DFT results

Crystal & Space group & Functional & Result \\
\hline
CsTi$_{15}$B$_{24}$Sb$_6$ & #162 & r²SCAN+rVV10 & volume of the conventional unit cell (Z = 1) 586.5 Å³ \\
RbLiCdO$_2$ & #156 & r²SCAN-L & volume of the conventional unit cell (Z = 1) 77.90 Å³ \\
Ga2In2As3Sb & P3m1 & rSCAN & volume of the conventional unit cell 216.8 Å³; number of formula units Z 1 \\
BN & #42 & r²SCAN+rVV10 & volume of the conventional unit cell 70.81 Å³; number of atoms in the cell 8 \\
LuNi$_4$In & #216 & DFT (r2SCAN) & volume of the conventional unit cell (24 atoms) 331.7 Å³ \\
BeCu$_2$PbSe$_4$ & #42 & DFT (PBEsol) & volume of the conventional unit cell 697.4 Å³; number of formula units Z 4 \\
LiYO$_2$ & #129 & DFT (r2SCAN) & volume of the conventional unit cell (Z = 2) 98.67 Å³ \\
TcF$_6$ & #166 & r²SCAN+rVV10 & volume of the conventional unit cell (hexagonal axes, Z = 3) 365.0 Å³ \\
Sr3Ga3Ge2NbO14 & P321 & MACE-MPA-0 (machine-learned potential) & volume of the conventional unit cell 325.0 Å³; number of formula units Z 1 \\
TaWReRu & #216 & DFT (r2SCAN) & volume of the conventional unit cell (16 atoms) 248.3 Å³ \\
NbOsSb & #216 & MACE-MPA-0 (machine-learned potential) & volume of the conventional unit cell (12 atoms) 238.9 Å³ \\
TiZrO$_4$ & #119 & MACE-MPA-0 (machine-learned potential) & volume of the conventional unit cell 161.0 Å³; number of formula units Z 2; volume per atom 13.41 Å³ \\
3R-CaSi2 & R-3m & DFT (PBEsol) & volume of the conventional unit cell (hexagonal axes, 9 atoms) 197.3 Å³; volume per atom 21.92 Å³ \\
AgScGe2O6 & R-3 & DFT (PBEsol) & volume of the conventional unit cell (hexagonal axes) 401.1 Å³; number of formula units Z 3 \\
Rb$_2$ZnSeS & #11 & r²SCAN+rVV10 & volume of the conventional unit cell (10 atoms) 323.1 Å³ \\
Hf2TiSe6 & R-3 & HSE06+D3(BJ) & volume of the conventional unit cell (hexagonal axes, 27 atoms) 610.0 Å³ \\
KSr$_2$ScSe$_4$ & #12 & DFT (r2SCAN) & volume of the conventional unit cell 449.0 Å³; number of atoms in the cell 16 \\
Ta$_3$In & #123 & DFT (PBEsol) & volume of the conventional unit cell 73.44 Å³; number of formula units Z 1; volume per atom 18.36 Å³ \\
HfPtSi & #62 & DFT (r2SCAN) & volume of the conventional unit cell (Z = 4) 192.0 Å³ \\
Cs$_2$EuNb$_6$Br$_{18}$ & #148 & r²SCAN+rVV10 & volume of the conventional unit cell (hexagonal axes) 2324 Å³; number of atoms in the cell 81 \\
Sc$_3$Ni$_8$Ga$_4$ & #225 & DFT (r2SCAN) & volume of the conventional unit cell 1604 Å³; number of formula units Z 8 \\
Bi$_2$FeO$_5$ & #1 & r²SCAN+U+rVV10 & volume of the conventional unit cell (64 atoms) 853.8 Å³ \\
SrRuP & #129 & SevenNet-0 (machine-learned potential) & volume of the conventional unit cell (Z = 2) 151.7 Å³ \\
ordered Zn$_{0.5}$Hg$_{0.5}$Sn$_{0.5}$Ge$_{0.5}$P$_2$ & #82 & SG4 & volume of the conventional unit cell (16 atoms) 352.4 Å³ \\